Calculated properties

r2SCAN+rVV10 with HSE06 band edges run on R-3m Sb2Te3(0001)/F-43m InP(111)B junction finished: valence-band offset (Sb2Te3 minus InP) = 0.780 eV, conduction-band offset (Sb2Te3 minus InP) = -0.390 eV
r2SCAN+rVV10 with HSE06 band edges run on Pnma NaMgF3(001)/R-3c LaAlO3(10-14) junction finished: valence-band offset (NaMgF3 minus LaAlO3) = -3.10 eV, conduction-band offset (NaMgF3 minus LaAlO3) = 1.27 eV
r2SCAN+rVV10 with HSE06 band edges run on R-3m KLuS2(10-14)/I4/mmm KrF2(112) junction finished: valence-band offset (KLuS2 minus KrF2) = 2.37 eV, conduction-band offset (KLuS2 minus KrF2) = 1.01 eV
r2SCAN+rVV10 with HSE06 band edges run on Fm-3m K2Pt(111)/P6_3/mmc MoTe2(0001) junction, coincidence cell 2 finished: valence-band offset (K2Pt minus MoTe2) = 0.642 eV, conduction-band offset (K2Pt minus MoTe2) = 1.26 eV
r2SCAN+rVV10 with HSE06 band edges run on R-3c AlF3(10-14) on Cmcm Sr2Ta2O7(010) finished: valence-band offset (AlF3 minus Sr2Ta2O7) = -1.83 eV, conduction-band offset (AlF3 minus Sr2Ta2O7) = 4.55 eV
r2SCAN+rVV10 with HSE06 band edges run on Fm-3m NiO(100)/I-42m Cu2HgSiTe4(001) junction finished: valence-band offset (NiO minus Cu2HgSiTe4) = -1.64 eV, conduction-band offset (NiO minus Cu2HgSiTe4) = 2.29 eV
r2SCAN+rVV10 with HSE06 band edges run on P6_3mc AlN(10-10)/I4/mmm Sr4P2O(001) junction finished: valence-band offset (AlN minus Sr4P2O) = -1.03 eV, conduction-band offset (AlN minus Sr4P2O) = 2.71 eV
r2SCAN+rVV10 with HSE06 band edges run on P6_3mc PbI2(0001) [4H polytype]/R-3m RbSmS2(0001) junction, coincidence cell 2 (remark: 4f levels left out) finished: valence-band offset (PbI2 minus RbSmS2) = -2.16 eV, conduction-band offset (PbI2 minus RbSmS2) = -3.05 eV
r2SCAN+rVV10 with HSE06 band edges run on Fm-3m GeTe(111)/C2/c SrGa4O7(110) junction finished: valence-band offset (GeTe minus SrGa4O7) = 3.94 eV, conduction-band offset (GeTe minus SrGa4O7) = -0.16 eV
r2SCAN+rVV10 with HSE06 band edges run on Ia-3 Gd2O3(110)/R3m Sb2TeSe2(0001) junction (remark: 4f levels left out) finished: valence-band offset (Gd2O3 minus Sb2TeSe2) = -1.18 eV, conduction-band offset (Gd2O3 minus Sb2TeSe2) = 3.71 eV
r2SCAN+rVV10 with HSE06 band edges run on F-43m GaP(110)/Pnma NdGaO3(001) junction, coincidence cell 2 (remark: 4f levels left out) finished: valence-band offset (GaP minus NdGaO3) = 3.14 eV, conduction-band offset (GaP minus NdGaO3) = -0.327 eV
r2SCAN+rVV10 with HSE06 band edges run on R-3m Tl2O(0001)/P6_3mc InN(0001)A junction finished: valence-band offset (Tl2O minus InN) = 0.33 eV, conduction-band offset (Tl2O minus InN) = 0.61 eV
r2SCAN+rVV10 with HSE06 band edges run on P-4m2 InGaSb2(100) [zincblende (110)]/Cmc2_1 Bi2SiO5(110) junction finished: valence-band offset (InGaSb2 minus Bi2SiO5) = 3.07 eV
r2SCAN+rVV10 with HSE06 band edges run on P4/nmm PrSF(001)/Fd-3m Si(100) junction (remark: 4f levels left out) finished: valence-band offset (PrSF minus Si) = -1.75 eV, conduction-band offset (PrSF minus Si) = -0.787 eV